First-principles data

When Ir2 Nb1 Ni4 Ta5 (space group I4/mmm, tetragonal) is calculated with SOGGA, the unit cell volume is 345.7 Å³ and the number of formula units Z is 2.
When Hf1 Mo1 S3 Te1 (space group P3m1, trigonal) is calculated with rev-vdW-DF2, the unit cell volume is 128.2 Å³, the number of formula units Z is 1 and the volume per atom is 21.37 Å³.
When melilite-type Ba<sub>2</sub>CuGe<sub>2</sub>O<sub>7</sub> is calculated with GGA-PBEsol, the unit cell volume (24 atoms) is 387.4 Å³ and the volume per atom is 16.14 Å³.
We ran AM05 on Cl1 Li1 N1 Nb1 (space group P-6m2, hexagonal) and found that its unit cell volume (8 atoms) is 109.5 Å³.
When Au1 K5 O2 S1 (space group P4/mmm, tetragonal) is calculated with r2SCAN meta-GGA, the unit cell volume is 247.8 Å³, the number of atoms in the cell is 9 and the volume per atom is 27.53 Å³.
When As1 Ca4 Cl1 S2 (space group I4/mmm, tetragonal) is calculated with r2SCAN meta-GGA, the unit cell volume is 391.3 Å³ and the number of atoms in the cell is 16.
We ran GGA-PBEsol on VMo2 (space group I4/mmm) and found that its unit cell volume is 86.84 Å³ and its number of formula units Z is 2.
When Ca1 Cd2 P2 (space group P-3m1, trigonal) is calculated with r2SCAN meta-GGA, the unit cell volume is 112.1 Å³ and the number of atoms in the cell is 5.
When Ti1 Zr2 (space group Cmcm, orthorhombic) is calculated with r2SCAN meta-GGA, the unit cell volume (12 atoms) is 256.6 Å³.
We ran r2SCAN+rVV10 on Mn2 S1 Se3 (space group P-3m1, trigonal) and found that its unit cell volume is 242.8 Å³ and its number of atoms in the cell is 12.
We ran PET-OMat-S (machine-learned potential) on Al5 Cu1 Ir1 Nb1 (space group P3m1, trigonal) and found that its unit cell volume (Z = 1) is 126.6 Å³.
When delafossite AgInO2 (space group R-3m) is calculated with SevenNet-l3i5 (machine-learned potential), the unit cell volume (hexagonal axes) is 185.5 Å³ and the number of formula units Z is 3.